Computed values

ZnGa2SiAs4 in I-42m by HSE06+D3 -> heat of formation -0.33 eV/atom